La$_{2}$PtAu$_{2}$ (C2/m)
functional: DFT (r2SCAN)
450 nm reflectance: 37 %
550 nm reflectance: 42 %
633 nm reflectance: 48 %
650 nm reflectance: 50 %

La4AgIn3 (P4/mmm)
functional: DFT (r2SCAN)
450 nm reflectance: 54 %
550 nm reflectance: 61 %
633 nm reflectance: 60 %
650 nm reflectance: 59 %

ZrFePt2 (I4/mmm)
functional: DFT (r2SCAN)
450 nm reflectance: 54 %
550 nm reflectance: 54 %
633 nm reflectance: 57 %
650 nm reflectance: 57 %

Co$_{3}$Sn$_{2}$S$_{2}$ (R-3m)
functional: DFT (r2SCAN)
450 nm reflectance: 43 %
550 nm reflectance: 42 %
633 nm reflectance: 43 %
650 nm reflectance: 43 %

CaPdAgGe$_{2}$ (I-4m2)
functional: DFT (r2SCAN)
450 nm reflectance: 39 %
550 nm reflectance: 46 %
633 nm reflectance: 51 %
650 nm reflectance: 51 %

SmCuSi (P6$_{3}$/mmc)
functional: DFT (r2SCAN)
450 nm reflectance: 29 %
550 nm reflectance: 36 %
633 nm reflectance: 56 %
650 nm reflectance: 57 %

NiPd$_{2}$Pt (P4/mmm)
functional: DFT (r2SCAN)
450 nm reflectance: 64 %
550 nm reflectance: 70 %
633 nm reflectance: 74 %
650 nm reflectance: 75 %

ScZrPt$_{2}$Zn$_{2}$ (P-3m1)
functional: DFT (r2SCAN)
450 nm reflectance: 51 %
550 nm reflectance: 44 %
633 nm reflectance: 48 %
650 nm reflectance: 50 %